crystal, symmetry, case, method, remark, result
C16H12CdN2O8, P2/c, -, r²SCAN+rVV10, -, stiffness matrix element C11 37.9 GPa; stiffness matrix element C12 29.8 GPa; stiffness matrix element C13 15.3 GPa; stiffness matrix element C22 63.9 GPa; stiffness matrix element C23 12.1 GPa; stiffness matrix element C33 13.8 GPa
Sr2CN2F2, P-3m1, uniaxial strain ε = +1% along [1-100], optB88-vdW, without LO-TO splitting, highest-frequency Γ mode without LO–TO splitting 2067 1/cm